Calculated properties

Within r2SCAN+rVV10, hexagonal FrNbSe₃ (francium niobium selenide) in P6₃mc is found to have a cell volume V of 311.8 Å³ and a number of atoms in the cell of 10.

Within r2SCAN, rhombohedral Cu-Au compound Cu₉Au₅ in R3̄m is found to have a cell volume V (hexagonal axes, 42 atoms) of 585.1 Å³ and a volume per atom of 13.93 Å³.

tetragonal Rb₂K₂OI₂ in I4/mmm was studied in r2SCAN+rVV10, where its volume of the conventional unit cell (Z = 2) equals 502.0 Å³.

tetragonal Ti-Ta-Ru-Al compound TiTa₂Ru₅Al₂ in P4/mmm was studied in HSE06, where its volume of the conventional unit cell (10 atoms) equals 144.4 Å³ and its volume per atom equals 14.44 Å³.